Within DFT-r2SCAN, Fe4GeP3 (Pm) is found to have a total spin moment of 0.00 μB per formula unit.

GdPt (Pnma, #62) was studied in r²SCAN+D4, where its magnetic moment equals 7.29 μB/formula unit.

La2FeRhTe6 (P2_1/c, #14) was studied in r²SCAN+rVV10, where its magnetic moment equals 0.00 μB/formula unit.

SrMgSi (Pnma, #62) was studied in LAK, where its magnetic moment per formula unit equals 0.00 μB.

KZr2CO2 (P-3m1) was studied in DFT-r2SCAN, where its total magnetic moment equals 0.00 μB per formula unit.

CdTe was studied in PBE0, where its net magnetic moment equals 0.00 μB per formula unit.

Within DFT-r2SCAN, AlZr3N5 (Pnma, #62) is found to have a total moment μ_tot of 0.00 μB per formula unit.

Within r²SCAN+rVV10, Ti3Ru3P2S (P-6) is found to have a magnetic moment of 0.00 μB per formula unit.